DFT results

HSE run on RhSbO4(110) surface [I4_1md, No. 109], terminated by 2 O, with RhSb beneath, from the bulk band edges finished: surface IP = 7.47 eV